Simulation summary

compound & space group & system & theory & remark & result \\
\hline
Pr$_2$SiO$_4$CN$_2$ & P$\bar{1}$ & (001) surface plane, terminated by ON over Pr & r²SCAN & 4f levels left out & filled surface-state level above E$_v$ 0.15 eV; half the trace of the surface stress tensor (tensile positive) 0.9 N/m \\
VRbO$_3$ & Pbcm & (010) surface plane, terminated by O over Rb & r²SCAN & - & filled surface-state level above E$_v$ 0.25 eV; half the trace of the surface stress tensor (tensile positive) 0.2 N/m \\
LaAgTiO4 & P4/nmm & (100) surface, ending in LaAgTiO4 over LaAgTiO4 & r²SCAN & - & filled surface-state level above E$_v$ 0.14 eV; half the trace of the surface stress tensor (tensile positive) -0.2 N/m \\
forsterite (Mg$_2$SiO$_4$) & Pnma & (100) surface plane, terminated by Mg over 2 O & r²SCAN & - & filled surface-state level above E$_v$ 0.12 eV; E$_{CBM}$ − E$_{SS}$ (lowest unoccupied surface state) 0.89 eV; half the trace of the surface stress tensor (tensile positive) -2.0 N/m \\
Sr$_6$YFeB$_6$O$_{18}$ & R$\bar{3}$ & (11$\bar{2}$0) surface plane, terminated by SrO over Sr & r2SCAN+U & - & filled surface-state level above E$_v$ 0.29 eV; half the trace of the surface stress tensor (tensile positive) 0.6 N/m \\
Ag$_2$S$_2$O$_7$ & P$\bar{1}$ & (100) surface plane, terminated by O over O, O and 2 Ag & r²SCAN & - & filled surface-state level above E$_v$ 0.37 eV; half the trace of the surface stress tensor (tensile positive) 0.2 N/m \\
CsOH·2H$_2$O & Pca2$_1$ & (110) surface plane, terminated by 2 H (out of OH$_2$) over OH$_3$ (out of O$_2$H$_4$), a half layer of H, OH (out of O$_2$H$_4$), O (out of OH$_2$) and OH & r²SCAN & - & filled surface-state level above E$_v$ 0.54 eV; half the trace of the surface stress tensor (tensile positive) 0.1 N/m \\
BaC$_2$O$_4$ & P$\bar{1}$ & ($\bar{1}$12) surface plane, terminated by 2 O (out of BaO$_2$) over Ba (out of BaO$_2$) and O & r²SCAN & - & filled surface-state level above E$_v$ 0.38 eV; half the trace of the surface stress tensor (tensile positive) 0.7 N/m \\
BaMg2Ti2O7 & Imm2 & (010) surface, ending in half a plane of BaO over TiO2 & r²SCAN & - & filled surface-state level above E$_v$ 0.40 eV; half the trace of the surface stress tensor (tensile positive) -0.1 N/m \\
MnSiO3 & C2/c & (110) surface, ending in O over Mn & r2SCAN+U & - & filled surface-state level above E$_v$ 0.34 eV; half the trace of the surface stress tensor (tensile positive) 2.1 N/m \\
SrSnP$_2$O$_8$ & C2/c & (20$\bar{1}$) surface plane, terminated by a half layer of Sr over O & r²SCAN & - & filled surface-state level above E$_v$ 0.40 eV; E$_{CBM}$ − E$_{SS}$ (lowest unoccupied surface state) 0.98 eV; half the trace of the surface stress tensor (tensile positive) 0.9 N/m \\
C$_2$H$_3$ClCuN & Pnma & (001) surface plane, terminated by CuH over N & r2SCAN+rVV10 & - & filled surface-state level above E$_v$ 0.25 eV; half the trace of the surface stress tensor (tensile positive) 0.0 N/m \\
reidite (ZrSiO4) & I41/a & (101) surface, ending in O over Si, O, O and ZrO & r²SCAN & - & filled surface-state level above E$_v$ 0.66 eV; half the trace of the surface stress tensor (tensile positive) -1.5 N/m \\
NiSrF$_6$ & R$\bar{3}$m & (10$\bar{1}$0) surface plane, terminated by F (out of 3 F) over 2 F (out of 3 F) and SrNi & r2SCAN+U & - & filled surface-state level above E$_v$ 0.47 eV; half the trace of the surface stress tensor (tensile positive) 0.8 N/m \\
TiNaRbO$_3$ & C2/c & (10$\bar{1}$) surface plane, terminated by O over RbNaTiO & r²SCAN & - & filled surface-state level above E$_v$ 0.39 eV; half the trace of the surface stress tensor (tensile positive) 1.0 N/m \\
YP5 & P21/m & (10-2) surface, ending in half a plane of P over YP2 & r²SCAN & - & filled surface-state level above E$_v$ 0.30 eV; half the trace of the surface stress tensor (tensile positive) 0.3 N/m \\